We ran PET-OMat-S (machine-learned potential) on tetragonal molybdenum(IV) oxide [#136] (keeping the VO2 lattice) (remark: doubtful: it relaxed to a cell whose proportions differ from the given one's by over 8%) and found that its lowest optical phonon at the zone centre (negative if imaginary) is -83.33 cm⁻¹.
When In4BSb5 [R3m] is calculated with r²SCAN, the lowest optical phonon at the zone centre (negative if imaginary) is 26.58 cm⁻¹.
We ran HSE06 on NiRhAl2 [Fm-3m] and found that its lowest optical phonon at the zone centre (negative if imaginary) is 163.6 cm⁻¹.
We ran r²SCAN on orthorhombic In2Au4AsBi [#69] (keeping the In2Au4SbBi lattice) and found that its lowest optical phonon at the zone centre (negative if imaginary) is 20.29 cm⁻¹.
We ran HSE12s on Eu3Bi2 [P-3m1] and found that its lowest optical phonon at the zone centre (negative if imaginary) is 51.48 cm⁻¹.
We ran PET-OMat-S (machine-learned potential) on cubic LaAg5 [#216] and found that its lowest optical phonon at the zone centre (negative if imaginary) is 50.51 cm⁻¹.
When monoclinic ordered Hf0.2Ti0.8S2 [#12] (+0.8% (001) biaxial strain) is calculated with r2SCAN+rVV10, the lowest optical phonon at the zone centre (negative if imaginary) is 32.48 cm⁻¹.
We ran HSE06 on orthorhombic Sc3Se2S [#71] and found that its lowest optical phonon at the zone centre (negative if imaginary) is 94.70 cm⁻¹.
When TiMoGe2Si2 [Amm2] is calculated with CHGNet 0.3.0 (machine-learned potential), the lowest optical phonon at the zone centre (negative if imaginary) is -48.85 cm⁻¹.
When orthorhombic RuAu3 [#65] is calculated with HSE06, the lowest optical phonon at the zone centre (negative if imaginary) is 42.46 cm⁻¹.
When MgBiO3 [R-3] (-1% biaxial strain in the (10-10) plane) is calculated with HSE06, the lowest optical phonon at the zone centre (negative if imaginary) is 99.90 cm⁻¹.
When monoclinic ordered Mo0.25W0.75O3 [#6] (+1.6% (001) biaxial strain) is calculated with r²SCAN, the lowest optical phonon at the zone centre (negative if imaginary) is -212.4 cm⁻¹.
When 15R-SiC [R3m] (+1.6% biaxial strain in the (11-20) plane, other dimensions held) is calculated with non-SCC DFTB (tight binding), the lowest optical phonon at the zone centre (negative if imaginary) is 163.5 cm⁻¹.
We ran r²SCAN on tetragonal SrAgO2 [#123] (+1.6% uniaxial deformation along [001], cell otherwise fixed) and found that its lowest optical phonon at the zone centre (negative if imaginary) is 97.13 cm⁻¹.
We ran LDA on MgC2 [P42/mnm] (+1.6% biaxial strain in the (110) plane) and found that its lowest optical phonon at the zone centre (negative if imaginary) is -130.2 cm⁻¹, its mean electronic relative permittivity is 4.239 and its long-wavelength refractive index (mean over directions) is 2.059.
When HfMoN [P4/nmm] is calculated with HSE06, the lowest optical phonon at the zone centre (negative if imaginary) is 125.1 cm⁻¹.
When trigonal TiMoSi2C4 [#156] is calculated with PBEsol, the lowest optical phonon at the zone centre (negative if imaginary) is 93.21 cm⁻¹.
When Al2SSe2 [I41md] is calculated with PET-OMAD-S+D3(BJ) (machine-learned potential), the lowest optical phonon at the zone centre (negative if imaginary) is 58.42 cm⁻¹, the mean lattice thermal conductivity at 300 K is 3.232 W/(m K), the lattice thermal conductivity across the c axis at 300 K is 3.263 W/(m K), the lattice thermal conductivity along the c axis at 300 K is 3.169 W/(m K) and the mean lattice thermal conductivity at 300 K with a single isotope of each element is 3.275 W/(m K).
When cubic HfRhIrSn [#216] is calculated with LDA, the lowest optical phonon at the zone centre (negative if imaginary) is 57.21 cm⁻¹.
We ran HSE06+D3(BJ) on monoclinic Cd6TeS5 [#8] and found that its lowest optical phonon at the zone centre (negative if imaginary) is 46.86 cm⁻¹.
We ran PBEsol on SiO2 [P21/c] (-2% biaxial strain in the (001) plane) and found that its lowest optical phonon at the zone centre (negative if imaginary) is 22.05 cm⁻¹, its mean electronic relative permittivity is 2.165 and its long-wavelength refractive index (mean over directions) is 1.471. Experimentally, unstrained SiO2 (amorphous) has an electronic permittivity of 2.25 and a refractive index of 1.46 (glass).
We ran PET-OMat-S (machine-learned potential) on TaPd2 [Immm] (+3.6% biaxial strain in the (001) plane, other dimensions held) and found that its lowest optical phonon at the zone centre (negative if imaginary) is 93.52 cm⁻¹.
When tetragonal Ti4Fe [#87] (at 12 GPa) is calculated with EAM (force field), the lowest optical phonon at the zone centre (negative if imaginary) is 163.1 cm⁻¹.
When WAgPtNi [I-4m2] is calculated with PET-OMat-S (machine-learned potential), the lowest optical phonon at the zone centre (negative if imaginary) is 107.2 cm⁻¹.